compound	symmetry	method	shear modulus of elasticity [GPa]	modulus of elasticity [GPa]
PaSiSe	Immm	r2SCAN	30	78